r2SCAN run on LaY2ScP4 (space group Imma), -1.5% biaxial strain in the (001) plane finished: distance from Sc to its farthest first-shell neighbor = 2.849 Å, relative change in the (001) interplanar spacing = 0.910 %